Q: What does hybrid DFT (HSE06) give for Rb5AgO2Te (P4/mmm)?
A: The cell volume V (9 atoms) is 311.2 Å³.

Q: What does r²SCAN+U give for Li2NiIO6 (No. 146)?
A: The cell volume V (hexagonal axes, Z = 3) is 309.6 Å³.

Task: estimate the DFT (LDA) result for Li2InAlSeS3 (No. 1).
Answer: cell volume V 168.1 Å³ and number of formula units Z 1

Task: estimate the DFT (r2SCAN) result for W2O5 (Cmmm).
Answer: cell volume V (14 atoms) 184.7 Å³ and volume per atom 13.19 Å³

Q: What does MACE-MPA-0 (machine-learned potential) give for Ag3Zn3CdSn (No. 25)?
A: The cell volume V is 153.7 Å³ and the number of formula units Z is 1.

Task: estimate the DFT (r2SCAN) result for Mg2Zn2SSeTe2 (No. 81).
Answer: cell volume V 424.7 Å³ and number of formula units Z 2

Q: What does DFT-PBEsol give for Cd7S3SeTe3 (R3m)?
A: The cell volume V (hexagonal axes, Z = 3) is 1219 Å³.

Task: estimate the MACE-MPA-0 (machine-learned potential) result for SrMgZn2Ga2 (No. 12).
Answer: cell volume V 256.1 Å³, number of formula units Z 2 and volume per atom 21.34 Å³